DFT results

- RbCo2RhCl8 (R-3): r2SCAN+U+rVV10 shifted to the HSE06 gap onset of direct absorption at 1 per μm 3.02 eV, calculated onset above band gap 0.02 eV, onset of direct absorption at 10 per μm 3.25 eV, direct absorption at 589 nm 0.00 per μm, efficiency of an ideal solar cell 0.5 μm thick by direct absorption 4.3 %
- CmBO3 (Pnma): r2SCAN shifted to the HSE06 gap onset of direct absorption at 1 per μm 6.00 eV, calculated onset above band gap 0.26 eV, onset of direct absorption at 10 per μm 6.79 eV, direct absorption at 589 nm 0.00 per μm, efficiency of an ideal solar cell 0.5 μm thick by direct absorption 0.0 %
- B6N6H10 (C2/c): r2SCAN+rVV10 shifted to the HSE06 gap onset of direct absorption at 1 per μm 5.79 eV, calculated onset above band gap 0.20 eV, onset of direct absorption at 10 per μm 5.83 eV, direct absorption at 589 nm 0.00 per μm, efficiency of an ideal solar cell 0.5 μm thick by direct absorption 0.0 %
- LaAc(BO3)2 (C2/c): r2SCAN shifted to the HSE06 gap onset of direct absorption at 1 per μm 6.70 eV, calculated onset above band gap 0.47 eV, onset of direct absorption at 10 per μm 7.20 eV, direct absorption at 589 nm 0.00 per μm, efficiency of an ideal solar cell 0.5 μm thick by direct absorption 0.0 %
- Ba5Al3F19 (I4/m): r2SCAN shifted to the HSE06 gap onset of direct absorption at 1 per μm 9.40 eV, calculated onset above band gap 0.13 eV, onset of direct absorption at 10 per μm 10.42 eV, direct absorption at 589 nm 0.00 per μm, efficiency of an ideal solar cell 0.5 μm thick by direct absorption 0.0 %
- RbTl2BrF2 (P21/m): r2SCAN+rVV10 shifted to the HSE06 gap onset of direct absorption at 1 per μm 4.13 eV, calculated onset above band gap 0.37 eV, onset of direct absorption at 10 per μm 4.20 eV, direct absorption at 589 nm 0.00 per μm, efficiency of an ideal solar cell 0.5 μm thick by direct absorption 0.0 %
- β-HfNBr: r2SCAN+rVV10 shifted to the HSE06 gap onset of direct absorption at 1 per μm 4.20 eV, calculated onset above band gap 1.41 eV, onset of direct absorption at 10 per μm 4.46 eV, direct absorption at 589 nm 0.00 per μm, efficiency of an ideal solar cell 0.5 μm thick by direct absorption 0.2 %
- C12H16N2O12 (P-1): r2SCAN+rVV10 shifted to the HSE06 gap onset of direct absorption at 1 per μm 4.51 eV, calculated onset above band gap 0.06 eV, onset of direct absorption at 10 per μm 5.51 eV, direct absorption at 589 nm 0.00 per μm, efficiency of an ideal solar cell 0.5 μm thick by direct absorption 0.0 %